Simulation summary

optB88-vdW run on orthorhombic Cs2Sb (Pnma) finished: unit cell volume (Z = 8) = 1140 Å³